First-principles data

According to PET-OMat-S (machine-learned potential), ZnNiPtHf in F-43m, No. 216 has a volume of the conventional unit cell of 246.1 Å³ and a number of atoms in the cell of 16. At the MACE-MPA-0 (machine-learned potential) level, Ga2PdCo2IrMn2 in P-4m2, No. 115 shows a volume of the conventional unit cell of 106.5 Å³, a number of atoms in the cell of 8 and a volume per atom of 13.31 Å³.